DFT results

tetragonal HfZn₂Ge (P4/mmm) was studied in r²SCAN, where its volume-normalized absorption cross section of a small nanosphere in water (400–700 nm) equals 11 μm²/μm³ and its volume-normalized absorption cross section of a small nanosphere in water (700–1350 nm) equals 6.7 μm²/μm³.
orthorhombic Tb₃Os (Pnma) was studied in r²SCAN, where its volume-normalized absorption cross section of a small nanosphere in water (400–700 nm) equals 13 μm²/μm³ and its volume-normalized absorption cross section of a small nanosphere in water (700–1350 nm) equals 5.6 μm²/μm³.
rhombohedral Hf₂ZnAl₃ (R3̄m) was studied in r²SCAN, where its volume-normalized absorption cross section of a small nanosphere in water (400–700 nm) equals 11 μm²/μm³ and its volume-normalized absorption cross section of a small nanosphere in water (700–1350 nm) equals 3.9 μm²/μm³.
hexagonal CsV₃F₉ (P6/mmm) was studied in r2SCAN+U, where its volume-normalized absorption cross section of a small nanosphere in water (400–700 nm) equals 0.11 μm²/μm³ and its volume-normalized absorption cross section of a small nanosphere in water (700–1350 nm) equals 2.5 μm²/μm³.
tetragonal ScRuSb₂ (P4/nmm) was studied in r²SCAN, where its volume-normalized absorption cross section of a small nanosphere in water (400–700 nm) equals 16 μm²/μm³ and its volume-normalized absorption cross section of a small nanosphere in water (700–1350 nm) equals 5.8 μm²/μm³.
tetragonal Ti₂CrCoIr₂Ga₂ (P4̄m2) was studied in r²SCAN, where its volume-normalized absorption cross section of a small nanosphere in water (400–700 nm) equals 6.9 μm²/μm³ and its volume-normalized absorption cross section of a small nanosphere in water (700–1350 nm) equals 2.8 μm²/μm³.
Within r²SCAN, tetragonal ScZr₄N₅ (I4/m) is found to have a volume-normalized absorption cross section of a small nanosphere in water (400–700 nm) of 61 μm²/μm³ and a volume-normalized absorption cross section of a small nanosphere in water (700–1350 nm) of 1.0 μm²/μm³.
Within r²SCAN, VMoNi (P4/nmm) is found to have a volume-normalized absorption cross section of a small nanosphere in water (400–700 nm) of 8.4 μm²/μm³ and a volume-normalized absorption cross section of a small nanosphere in water (700–1350 nm) of 2.5 μm²/μm³.